DFT results

crystal & symmetry & functional & mean Te–neighbor distance (4 nearest neighbors) [Å] & mean Se–neighbor distance (4 nearest neighbors) [Å] \\
\hline
AuCuGa$_{2}$TeSe$_{3}$ & Cm & r2SCAN meta-GGA & 2.624 & 2.492 \\